Calculated properties

| Crystal | Symmetry | Method | Magnetic moment [μB per formula unit] |
|---|---|---|---|
| Ta2OsC3 | P-62m | r2SCAN | 0.00 |